Calculated properties

compound	space group	system	method	remark	result
Co4SnS8	F-43m	at 600 K	r2SCAN	-	median MFP of heat-carrying phonons 49 nm; median group velocity of heat-carrying phonons 2.9 km/s; median phonon scattering time for heat-carrying modes 16 ps
chalcopyrite cadmium tin diphosphide	I-42d	-	r2SCAN+rVV10	-	band center ε_3p − E_VBM of occupied P states -2.64 eV
rhombohedral K3Na3VBr8	R-3m	-	r2SCAN with spin–orbit coupling	-	magneto-crystalline anisotropy energy density K_MCA 0.0035 MJ/m³; MCA energy 0.010 meV per magnetic atom; spin magnetisation 0.08 T
monoclinic ordered FeSe0.5S1.5	Pm	-	r2SCAN	-	single-crystal elastic constant C44 97.1 GPa; single-crystal elastic constant C55 134 GPa; single-crystal elastic constant C66 136 GPa; single-crystal elastic constant C15 4.9 GPa; single-crystal elastic constant C25 -0.8 GPa; single-crystal elastic constant C35 -6.2 GPa
rock-salt lithium fluoride (100)/cubic titanium nickel tin (100) interface	-	-	r2SCAN+rVV10	-	interface separation energy 0.417 J/m²; shortest nearest-neighbor distance across the interface 2.09 Å; interfacial dipole -1.32 eV
PtAg5	P4/mmm	(110) surface, 4.0 Å film	PBEsol	-	calculated energy gap 0.00 eV
zinc-blende InAs	F-43m	Cl on As's site	DD-RSH-CAM	-	double donor level (2+/+) above E_v 0.46 eV; double donor level (2+/+) below E_c 0.01 eV; donor level (+/0) above E_v 0.47 eV; donor level (+/0) below E_c 0.00 eV
triclinic strontium metasilicate	P-1	-	HSE06	-	calculated smallest direct gap 6.19 eV; calculated band-gap energy (incl. SOC) 6.19 eV
monoclinic NdSBr	P21/c	at 300 kelvin	r2SCAN+rVV10	-	frequency at 50% cumulative lattice thermal conductivity for 100 nm grains 65 cm-1; frequency at 90% cumulative lattice thermal conductivity for 100 nm grains 251 cm-1
monoclinic CaGdAgS3	C2/m	-	r2SCAN	-	V/N 22.4 A^3/atom
cubic PdCu4Sb	F-43m	+3.38% shear, axes [001] and [110]	PBEsol	-	lowest Γ-point phonon frequency excluding acoustic modes (imaginary reported as negative) 25.74 cm-1
monoclinic BaSr3Mg2As2P2	Cm	-	r2SCAN	-	ρ 3.794 g/cc; avg. NN distance r_NN 2.818 Å; length of lattice vector a 16.47 Å; unit-cell edge length b 4.395 Å; c-axis lattice parameter 7.989 Å; β angle of the conventional unit cell 90.82 °
tetragonal BaTa2Nb2O6	P4/mmm	-	r2SCAN	-	minimum Ta–O interatomic distance 2.08 Å; minimum Nb–O interatomic distance 2.09 Å; minimum Ba–O interatomic distance 2.87 Å
monoclinic Rh3PtSn4	Pm	-	r2SCAN	-	Rh-4d N(E_F) per eV per Rh atom 0.37; Pt-5d N(E_F) per eV per Pt atom 0.18; Sn-5s N(E_F) per eV per Sn atom 0.049; Sn-5p N(E_F) per eV per Sn atom 0.33
cubic copper selenophosphate	P-43m	-	PBEsol	-	lowest Γ-point phonon frequency excluding acoustic modes (imaginary reported as negative) 58.13 cm-1
monoclinic Ba8Ag2Ga	Cm	-	r2SCAN	-	ħω_p 1.08 eV; square root of the mean-square Fermi velocity 1.59 ×10⁵ m/s; λ × ρ_0 71.7 ×10⁻¹⁶ Ω m²; smallest intraband plasma frequency 0.95 eV; maximum plasma energy ħω_p 1.22 eV; product of resistivity and electron mean free path along the most favourable axis 59.4 ×10⁻¹⁶ Ω m²
tetragonal zircon BiVO4	I41/amd	+1.6% biaxial strain in the (001) plane	revTPSS	-	calculated direct band gap 2.669 eV
tetragonal BaSr2AlO4F	I4/mcm	-	r2SCAN	-	bulk-to-shear modulus ratio 1.62; P-wave velocity V_P 5.87 km/s; v_t 3.41 km/s; mean sound speed 3.79 km/s; Debye temp. 459 K; minimum lattice thermal conductivity 1.2 W/m-K
monoclinic La4SbTe2Se	P2/m	-	r2SCAN+rVV10	-	per-axis rms displacement of La atoms from equilibrium at 0 K 0.038 Å; per-axis rms displacement of Sb atoms from equilibrium at 0 K 0.037 Å; per-axis rms displacement of Te atoms from equilibrium at 0 K 0.038 Å; per-axis rms displacement of Se atoms from equilibrium at 0 K 0.043 Å
bcc sodium(110)/trigonal GST(0001) interface	-	-	r2SCAN+rVV10	-	shortest nearest-neighbor distance across the interface 3.03 Å; interfacial dipole -1.17 eV
orthorhombic Ni2VS4	Imma	-	r2SCAN with spin–orbit coupling	-	μ_orb of V (spins ∥ c) -0.019 μB; V orbital magnetic moment (spin quantization axis along a) -0.024 μB
Ga2O3	-	Ni migration by the interstitial mechanism, β-phase, charge +2, unpaired electrons: 2	r2SCAN	this method missed its lab check	migration energy along the [0 1 0] direction 0.47 eV
orthorhombic TaNb5As3P3	Imm2	neutral P-on-As antisite (site 3 of 3), supercell size: 48 atoms	vdW-DF2	-	mean density of states in a window of roughly ±0.4 eV centred on E_F 0.290 states/eV per atom
orthorhombic LaMg2Pt	Cmcm	-	r2SCAN	-	colour parameter L* 81; CIELAB red-green coordinate a* -1; CIELAB b* 4; C* 4